First-principles data

In3Al2GaSb6 (space group P31m, #157) (biaxially strained by -0.75% in the (0001) plane) was studied in PBE0-1/3, where its theoretical E_g^dir equals 1.998 eV, its strain-induced change in total energy equals 1.329 meV per atom and its avg. in-plane stress (+ = tension) equals -0.907 GPa.
Pt2PdGe (space group Fmmm, #69) was studied in r²SCAN, where its plasma frequency equals 1.98 eV, its rms band velocity at the Fermi level equals 4.20 ×10⁵ m/s, its ρ_0λ product equals 55.2 ×10⁻¹⁶ Ω m², its lowest Drude plasma frequency equals 1.94 eV, its highest plasma frequency ω_p in any direction equals 2.06 eV and its ρλ product along the best axis equals 49.6 ×10⁻¹⁶ Ω m².
Within PBE0, In on Hf's site next to Si on Hf's site in monoclinic HfO2 (space group P21/c) (remark: the host may rearrange around In_Hf–Si_Hf(+1); the host may rearrange around In_Hf–Si_Hf(+2)) is found to have a (+2/+1) CTL above the VBM of 0.58 eV.
A (1 3 1)-oriented surface of C49 TiSi2 (space group Cmcm, #63) was studied in r²SCAN+rVV10, where its γ_surf equals 1.86 J m⁻².
Within r²SCAN, VPt6Sb (space group P4/mmm, #123) (remark: metallic, and in good metals electrons carry most of the heat) is found to have a B/G ratio of 3.73, a P-wave velocity V_P of 4.09 km s⁻¹, a transverse acoustic velocity of 1.82 km s⁻¹, a Debye-averaged speed of sound of 2.05 km s⁻¹, a characteristic Debye temperature Θ of 244 K and a lower limit of lattice thermal conductivity of 0.68 W m-1 K-1.
48.1Ta2O5–40ZrO2–11.9SiO2 glass (mol%) was studied in r²SCAN+rVV10 (remark: a learned potential made the glass; this method failed its lab check; its conductivities tend to be low), where its Allen–Feldman thermal conductivity κ_AF at T = 100 K equals 0.386 W m-1 K-1, its Allen–Feldman thermal conductivity κ_AF at T = 150 K equals 0.526 W m-1 K-1, its Allen–Feldman thermal conductivity κ_AF at T = 200 K equals 0.628 W m-1 K-1, its Allen–Feldman thermal conductivity κ_AF at T = 250 K equals 0.702 W m-1 K-1, its Allen–Feldman thermal conductivity κ_AF at T = 400 K equals 0.829 W m-1 K-1 and its Allen–Feldman thermal conductivity κ_AF at T = 500 K equals 0.872 W m-1 K-1.
Within PBEsol, NaSrRhF6 (space group P312, #149) is found to have an elastic constant C33 of 67.75 GPa, an elastic constant C44 of 35.10 GPa, a Poisson's ratio (Voigt–Reuss–Hill average) of 0.338, a longitudinal wave velocity of the polycrystalline aggregate of 4.619 km s⁻¹, an isotropic aggregate V_S of 2.283 km s⁻¹ and an elastic-constant Debye temperature T_D of 309.0 K.
Within r²SCAN+SOC, Hg3TeS2 (space group Cc, #9) (remark: The undoped crystal's own electrons and holes change the coefficient by 10 μV/K or more up to 10¹⁹ per cm³ at 300 K, up to 10²⁰ at 600 K and up to 10²⁰ at 900 K, and the second set's often at heavier doping and lower temperature too. Those values, of which some even have their sign reversed, hang on the gap, and on giving electrons and holes the same relaxation time. r2SCAN usually makes a gap too narrow) is found to have an undoped Seebeck coefficient at 300 K in the density-of-states scattering model of -107 uV/K, an undoped Seebeck coefficient at 600 K in the density-of-states scattering model of -76 uV/K and an undoped Seebeck coefficient at 900 K in the density-of-states scattering model of -62 uV/K.
Within r²SCAN+rVV10, Mg3(BO3)(OH)2F (space group Pm, #6) is found to have a ΔH_f of -2.63 eV per atom.
LiAc3Fe2O9 (space group P-3m1) was studied in r²SCAN, where its avg. spin mag. moment per Fe (own + induced) equals 3.98 μB.
Within r²SCAN+rVV10, BaNi (space group P63/mmc, #194) is found to have a perceptual lightness L* of 73, an a* of -2, a CIE b* of 0.00 and a chroma (C*_ab) of 2.
an InPO4 (001)/K2SiF6 (110) junction was studied in r²SCAN+rVV10, where its minimum interfacial distance equals 2.14 Å and its interfacial dipole energy equals -0.15 eV.
Within r²SCAN, the (10-10) surface of LaPt3Al2 (space group P6/mmm) (ending in half a plane of LaPt over Al) is found to have a scalar surface stress ½ Tr f (positive if tensile) of 2.0 N/m.
Within r²SCAN+rVV10, LiMnIn4Se8 (space group R3m, #160) is found to have an atomic volume of 24.8 Å3/atom.
Within r²SCAN, Li4ZnReO6 (space group C2, #5) is found to have an n-type DOS effective mass of 5.4 m_0, an effective density of states for electrons at T = 300 K of 3.2e+20 cm⁻³, an E(next same-spin CB) − E(lowest CB) of 0.21 eV, a hole effective mass m_h* of 6.5 m_0, a valence-band density-of-states effective mass of 13 m_0 and an effective DOS N_v (T = 300 K) of 1.1e+21 cm⁻³.
Within r²SCAN, W3Cr (space group Fm-3m, #225) is found to have a DOS(E_F) of 0.33 per eV per atom.